formula, space group, case, functional, remark, result
CsSbSe2, P21/c, -, revPBE+D3, -, heat of formation -0.67 eV atom⁻¹
monoclinic Ga2AlCrS6, #15, at 300 kelvin, r²SCAN, -, "phononic part of the thermal conductivity 6.3 W/m-K; monoisotopic lattice thermal conductivity 6.4 W/m-K; lattice thermal conductivity κL for 100 nm grains 2.9 W/m-K; lattice component of thermal diffusivity 3.3 mm²/s; constant-volume volumetric heat capacity ρc_v 1.92 MJ/(m³ K); anharmonic linewidth/frequency (heat-capacity-weighted, %) 1.9"
orthorhombic SrZn5Ga7, #44, -, r²SCAN, -, worst-axis resistivity scaling figure of merit ρ0 × λ 13.2 ×10⁻¹⁶ Ω m²
Rb7EuFe6O2(PO4)8, P-1, -, HSE06, -, theoretical direct band gap 2.90 eV
triclinic C5H5N2NaO4, #2, -, r2SCAN+rVV10, without LO-TO splitting, highest phonon wavenumber at q = 0 (without LO–TO splitting) 3612 cm⁻¹
Ta2RuTe4, P-1, -, r2SCAN+rVV10, -, shear modulus μ 19.6 GPa; E 51.4 GPa; Poisson ratio 0.31; calculated density 8.80 g/cc; bulk modulus (K) 44.8 GPa; universal elastic anisotropy (AU) 3.7
sodium interstitial defect at the interface formed by Si0.5Ge0.5 on the (001) face of silicon, -, 1.69×10¹⁴/cm², r²SCAN, the alloy is an ordered stand-in, energy of an interstitial in bulk Si relative to the main interface site 0.22 eV; interfacial interstitial energy relative to the main interface site 0.00 eV; E_rel of an interstitial in the Si0.5Ge0.5 interior vs. the main interface site -0.02 eV
monoclinic La4IrSn2, #12, -, r²SCAN, -, average volume per atom 31.3 Å³ per atom
ZrMoWO8, P3m1, -, r2SCAN+D3(BJ), -, theoretical VBM–CBM gap 3.76 eV
tetragonal NaLuPd2F8, #97, -, r²SCAN, -, theoretical direct band gap 1.34 eV
rhombohedral Sr2BiSbO6, #148, -, HSE06, -, theoretical Eg (direct) 4.138 eV
tetragonal Ba2LuO4, #139, -, HSE06, -, maximum absolute local magnetic moment on O (atomic-sphere integration) 0.39 μB
RaBa3SrO(O2)4, I4mm, -, r²SCAN, -, theoretical VBM–CBM gap 2.39 eV
orthorhombic Cs2TlBaBr5, #36, -, r2SCAN+rVV10, -, average volume per atom 41.6 Å³ per atom
monoclinic LaPdAuSn2, #11, -, r²SCAN, -, optical absorption per unit volume of a small spherical particle in water between 400 and 700 nm 19 μm²/μm³; optical absorption per unit volume of a small spherical particle in water between 700 and 1350 nm 7.5 μm²/μm³
Pna21 MgGeN2(010) on I-4 Cu2ZnSnS4(100), -, -, r2SCAN+rVV10, -, work of separation per unit area 1.14 J m-2; minimum interfacial distance 1.70 angstrom; interface dipole potential -0.86 eV
monoclinic NaLa2NpO6, #14, -, r2SCAN+U, -, modulus of the lanthanum nuclear quadrupole coupling e²Qq/h 93.4 MHz; highest nuclear quadrupole resonance frequency of lanthanum 19.6 MHz
AlVO4, Cmcm, -, r²SCAN, -, constant-volume specific heat capacity at 298 K 0.712 J/g·K
orthorhombic SmRhO3, #62, -, r²SCAN, -, single-crystal elastic constant C44 46.5 GPa; single-crystal elastic constant C55 123 GPa; single-crystal elastic constant C66 84.6 GPa
rhombohedral Tl2SrO2, #166, -, r2SCAN+rVV10, -, me* 0.28 m₀
triclinic C28H38Cl2Cu2N2P2PtS2, #2, -, r2SCAN+rVV10, -, N 2p orbital occupancy per atom 3.5; centre of gravity of the occupied N 2p states with respect to the top of the valence band -4.26 eV; H 1s orbital occupancy per atom 0.6; centre of gravity of the occupied H 1s states with respect to the top of the valence band -6.05 eV; Pt 5d orbital occupancy per atom 8.7; centre of gravity of the occupied Pt 5d states with respect to the top of the valence band -2.90 eV
orthorhombic LiSr3Cd, #63, -, r²SCAN, -, worst-axis resistivity scaling figure of merit ρ0 × λ 26.2 ×10⁻¹⁶ Ω m²
hexagonal ScAl2, #191, -, MS0, -, average volume per atom 18.5 Å³ per atom
rhombohedral Mg3Zr2, #166, "under biaxial strain of +3% in the (0001) plane, other dimensions fixed", HSE06, -, min. optical phonon freq. at Γ (imag. as negative) 64.03 cm⁻¹
rock-salt MgS, Fm-3m, C on S's site, "r2SCAN, against HSE06's band edges", -, "donor ionisation energy (EC − ED) 2.44 eV; acceptor charge transition level referenced to the VBM 1.61 eV; deepest defect energy level (above the VBM or below the CBM, whichever is closer) 1.82 eV; defect emission peak energy 1.22 eV; classical capture barrier 0.48 eV"
orthorhombic MnFe5Pt6, #65, -, PBEsol, not the ground state, calculated density 15.40 g/cc; average nearest-neighbor distance 2.631 angstrom; a-axis length 3.820 angstrom; lattice parameter b 11.44 angstrom; c 7.424 angstrom; average distance from the Pt site to its 12 nearest neighbors 2.675 angstrom
a-Ga0.4O0.6, -, "platinum-for-gallium substitution (Pt_Ga), site average", r²SCAN, the same calculation in HSE06 failed its lab check; a learned potential made the glass, (+1/0) defect level above the top of the valence band 1.43 eV; (0/−1) defect level above the top of the valence band 1.81 eV; (−1/−2) defect level above the top of the valence band 3.29 eV; (−2/−3) defect level above the top of the valence band 2.93 eV; (+1/−1) defect level above the top of the valence band 1.62 eV; (−1/−3) defect level above the top of the valence band 3.11 eV
monoclinic La2GaSi, #11, -, r²SCAN, -, compression modulus 60 GPa
trigonal Co3CuAl2, #156, at 1.5 GPa, LDA, doubtful, net spin moment 0.24 μ_B/atom
orthorhombic Lu4CS2, #65, -, r2SCAN+SOC, -, "near-Fermi-level density of states (DOS, window half-width ≈ 0.2 eV) 0.364 states/eV per atom"
Hf3AsN, Cmcm, -, r²SCAN, -, interband contribution to ε2 at 0.5 eV 42; interband contribution to ε2 at 0.75 eV 40; interband contribution to ε2 at 1 eV 37; interband contribution to ε2 at 1.25 eV 31; interband contribution to ε2 at 1.5 eV 28; interband contribution to ε2 at 2 eV 19
tetragonal CeOS, #129, -, r2SCAN shifted to the HSE06 gap, -, theoretical absorption edge offset above Eg 0.10 eV; threshold energy for direct absorption of 10 per micrometer 1.27 eV; direct absorption coefficient at 589 nm 43 per μm; η_max of an ideal 0.5 μm thick solar cell (direct transitions only) 28.1 %